Within MACE-MPA-0+D3(BJ) (machine-learned potential), tetraarsenic triselenide (R-3m, No. 166) is found to have a unit cell volume (hexagonal axes, 21 atoms) of 468.1 Å³.
Within r2SCAN, Hf2ZrTaN4 (P2/m, No. 10) is found to have a conventional cell volume of 91.52 Å³ and a number of atoms in the cell of 8.